Simulation summary

formula & symmetry & case & method & remark & result \\
\hline
In₅Co₄Fe & P4/mmm & - & OFR2 & doubtful: it includes the strain energy of another functional's geometry & formation energy 0.16 eV/atom \\
MgMn2Te3 & Cmc21 & - & r²SCAN+rVV10 & - & bulk modulus 41 GPa \\
TlNa₆Cl₈ & Fm3̄m & - & r²SCAN+rVV10 & - & magnetic moment 0.00 μB/atom \\
Zn₂NiB₂F₁₄ & R3̄ & (0001)-oriented surface & r²SCAN+rVV10 & - & surface semilocal ionisation energy 11.17 eV; surface semilocal electron affinity 9.25 eV \\
Ga₂ZnSiP₄ & I4̄2m & - & r2SCAN meta-GGA & - & theoretical band gap 1.73 eV \\
Sn₄Cu₂Rh & R3̄m & - & r2SCAN meta-GGA & - & colour CIELAB (L*) 82; colour CIELAB (a*) 2; colour CIELAB (b*) -5; colour CIELAB (C*) 6 \\
TiVPt2 & P4/mmm & - & r2SCAN meta-GGA & - & log moment slope with log volume 3.38; hydrostatic bulk modulus 205 GPa \\
Pb₂CGe & I4̄2d & - & DFT (PBEsol) & - & density of states within about 0.2 eV of the Fermi level 0.117 states/eV per atom \\
Zn₄Eu₈Ba₅O₂₁ & I4/m & - & r2SCAN meta-GGA & - & electrons per atom (filled shells, Zn 3d) 9.9; band centre from the valence band top (filled shells, Zn 3d) -5.26 eV; electrons per atom (filled shells, O 2p) 5.0; band centre from the valence band top (filled shells, O 2p) -2.16 eV \\
Pt₆LaGe₃Si & P6̄m2 & - & r2SCAN meta-GGA & - & states at the Fermi level 0.24 per eV per atom \\
Sc₃SiSe₂ & Immm & - & r2SCAN meta-GGA & - & field gradient Vzz (Si) 0.83 ×10²¹ V/m²; field gradient's asymmetry (Si) 0.20; field gradient Vzz (Se) -2.07 ×10²¹ V/m²; field gradient's asymmetry (Se) 0.35 \\
Zn₁₁Ba₃ & Immm & - & r2SCAN meta-GGA & - & width of hyperbolic range 0.00 eV; mean interband ε2 from 800 to 2500 nm 46 \\
Y2O2(CN2) & P-3m1 & at 300 K & r2SCAN meta-GGA & - & lattice thermal conductivity within one 100 nm grain (a) 8.5 W/(m K); lattice thermal conductivity within one 100 nm grain (b) 8.5 W/(m K); lattice thermal conductivity within one 100 nm grain (c) 4.3 W/(m K) \\
ReSr₂LiN₄ & P2₁/m & (001)-oriented surface, outermost layer Sr, subsurface N, from the bulk band edges & r2SCAN meta-GGA & - & surface ionization energy 3.17 eV \\
Cd₂STe & I4̄2d & - & r2SCAN meta-GGA & - & volume 30.0 Å³/atom \\
Ir₃UB₂ & P6/mmm & - & r2SCAN meta-GGA & - & field gradient Vzz (B) -0.43 ×10²¹ V/m²; field gradient's asymmetry (B) 0.00; quadrupole coupling size (B) 0.424 MHz; highest NQR line (B) 0.212 MHz \\